Formula & Space group & Case & Method & Remark & Result \\
\hline
La₆CmO₁₂ & #148 & - & DFT (r2SCAN) & - & Cm local moment mCm 4.64 μB \\
AgNiCrF₆ & #163 & - & r2SCAN+U & - & Ag 4d PDOS per atom integrated over occupied states 10; silver 4d band centre (filled states only, valence band top at zero) -0.62 eV; Ni 3d PDOS per atom integrated over occupied states 8.1; nickel 3d band centre (filled states only, valence band top at zero) -3.11 eV; Cr 3d PDOS per atom integrated over occupied states 3.9; chromium 3d band centre (filled states only, valence band top at zero) -2.77 eV \\
chalcostibite CuSbS₂ & - & Te substitutional on Sb, in the growth that favours it most & r2SCAN+rVV10 with HSE06 band edges & further charges may be stable & defect formation energy at the valence band maximum (q = +1) 0.84 eV; defect formation energy at the valence band maximum (q = 0) 1.79 eV; defect formation energy at the valence band maximum (q = -1) 2.69 eV \\
ordered Mg₀.₅Zn₀.₅SnAs₂ & #82 & - & r2SCAN+rVV10 & - & modulus of rigidity (G) 29 GPa; elastic modulus 75 GPa \\